1. TiCl3 in C2/c, #15: r2SCAN+U+rVV10 degree of spin polarisation of a current flowing in the best direction 0.0 %, largest altermagnetic band splitting 0.00 eV, average altermagnetic spin splitting 0.000 eV, stabilization energy of the best altermagnetic state over the best non-altermagnetic state -15.6 meV per magnetic atom